{"compound": "MnO", "space_group": "Cmc2_1, No. 36", "method": "HSE", "unit-cell edge length a [Å]": 3.407, "lattice constant b [Å]": 5.725, "c-axis lattice parameter [Å]": 5.410, "ρ_calc [g/cm³]": 4.466, "avg. NN distance r_NN [Å]": 2.045, "minimum distance from Mn to its nearest neighbors [Å]": 2.045, "experimental value": "MnO (Fm-3m): density = 5.39 g/cm³ (single crystal, 298 K)"}
{"compound": "Mo3S5Se", "space_group": "R3", "method": "rev-vdW-DF2", "remark": "doubtful: this method may have relaxed the cell to another structure than the given one", "reciprocal of the direction-averaged inverse hole effective mass [m_e]": 0.786}
{"compound": "NaLaSeS", "space_group": "C2/m, No. 12", "method": "GGA-PBEsol", "static ε_r": 14.7}
{"compound": "TlSeO2F", "space_group": "P2_1/m, No. 11", "method": "r²SCAN+rVV10", "valence band DOS mass [m_e]": 3.2, "N_v at 300 K [cm^-3]": 1.4e+20, "energy offset between the first and second valence bands [eV]": 0.00}